SrBi5O9 [P1] / r2SCAN+rVV10 / modulus of rigidity (G) 26.1 GPa / Young's modulus 68.4 GPa / Poisson's ratio (μ) 0.31 / crystallographic density D_x 8.24 g cm⁻³ / bulk modulus 58.9 GPa / universal anisotropic index 0.89
SrS4O13 [C2/c] / DFT (r2SCAN) / modulus of rigidity (G) 13.1 GPa / Young's modulus 33.8 GPa / Poisson's ratio (μ) 0.29 / crystallographic density D_x 2.89 g cm⁻³ / bulk modulus 24.3 GPa / universal anisotropic index 3.1
La2RuCu3 [Cm] / DFT (r2SCAN) / modulus of rigidity (G) 15.3 GPa / Young's modulus 42.6 GPa / Poisson's ratio (μ) 0.39 / crystallographic density D_x 7.94 g cm⁻³ / bulk modulus 54.2 GPa / universal anisotropic index 2.5
Y6InAs2Se3 [C2/m] / r2SCAN+rVV10 / modulus of rigidity (G) 46.3 GPa / Young's modulus 115 GPa / Poisson's ratio (μ) 0.24 / crystallographic density D_x 5.73 g cm⁻³ / bulk modulus 75.1 GPa / universal anisotropic index 1.1
Y2MgNi16 [R3m] / DFT (r2SCAN) / modulus of rigidity (G) 79 GPa / Young's modulus 205 GPa
Ag4SF4 [C2/m] / DFT (r2SCAN) / modulus of rigidity (G) 9.9 GPa / Young's modulus 28.2 GPa / Poisson's ratio (μ) 0.42 / crystallographic density D_x 6.21 g cm⁻³ / bulk modulus 61.5 GPa / universal anisotropic index 4.1
Sr3Pd7Au2 [R-3m] / DFT (r2SCAN) / modulus of rigidity (G) 37.1 GPa / Young's modulus 99.2 GPa / Poisson's ratio (μ) 0.34 / crystallographic density D_x 9.75 g cm⁻³ / bulk modulus 101 GPa / universal anisotropic index 0.39
ZrNb5C5 [C2/m] / DFT (r2SCAN) / modulus of rigidity (G) 166 GPa / Young's modulus 409 GPa
C4H12AgNS5 [Cc] / r2SCAN+rVV10 / modulus of rigidity (G) 4.6 GPa / Young's modulus 12.3 GPa / Poisson's ratio (μ) 0.33 / crystallographic density D_x 2.02 g cm⁻³ / bulk modulus 12.5 GPa / universal anisotropic index 0.98
Mo2S [P4/nmm] / DFT (r2SCAN) / modulus of rigidity (G) 38 GPa / Young's modulus 98 GPa
MnBO3 [R-3] / r2SCAN+U / modulus of rigidity (G) 81.8 GPa / Young's modulus 210 GPa / Poisson's ratio (μ) 0.28 / crystallographic density D_x 4.12 g cm⁻³ / bulk modulus 155 GPa / universal anisotropic index 0.89
Y3CBi [Cmcm] / DFT (r2SCAN) / modulus of rigidity (G) 44.7 GPa / Young's modulus 112 GPa / Poisson's ratio (μ) 0.25 / crystallographic density D_x 6.65 g cm⁻³ / bulk modulus 72.1 GPa / universal anisotropic index 0.46
MnSb3(PO4)6 [P1] / r2SCAN+U / modulus of rigidity (G) 39.6 GPa / Young's modulus 100 GPa / Poisson's ratio (μ) 0.27 / crystallographic density D_x 3.71 g cm⁻³ / bulk modulus 71.6 GPa / universal anisotropic index 0.69
BaMgPt2Ga [I-4m2] / DFT (r2SCAN) / modulus of rigidity (G) 24.8 GPa / Young's modulus 67.5 GPa / Poisson's ratio (μ) 0.36 / crystallographic density D_x 9.49 g cm⁻³ / bulk modulus 80.1 GPa / universal anisotropic index 0.28
Y3Ir2AgIn3 [P-62m] / DFT (r2SCAN) / modulus of rigidity (G) 37.4 GPa / Young's modulus 100 GPa / Poisson's ratio (μ) 0.34 / crystallographic density D_x 9.38 g cm⁻³ / bulk modulus 102 GPa / universal anisotropic index 0.82
Rb2Zr3OF12 [R-3m] / DFT (r2SCAN) / modulus of rigidity (G) 35.8 GPa / Young's modulus 90.4 GPa / Poisson's ratio (μ) 0.26 / crystallographic density D_x 4.43 g cm⁻³ / bulk modulus 57.1 GPa / universal anisotropic index 1.2